DFT results

Ca5Hg3 in I4/mcm | r²SCAN (remark: metallic, and in good metals electrons carry most of the heat) | bulk/shear modulus ratio: 3.48 | P-wave velocity VP: 2.84 km s⁻¹ | shear-wave speed cs: 1.30 km s⁻¹ | Debye velocity: 1.46 km s⁻¹ | Debye temperature θD: 139 K | amorphous limit of the lattice thermal conductivity: 0.31 W/(m K)
Sn2Se3 in Pnma, No. 62 | r2SCAN+rVV10 | bulk/shear modulus ratio: 1.84 | P-wave velocity VP: 2.88 km s⁻¹ | shear-wave speed cs: 1.62 km s⁻¹ | Debye velocity: 1.80 km s⁻¹ | Debye temperature θD: 179 K | amorphous limit of the lattice thermal conductivity: 0.38 W/(m K)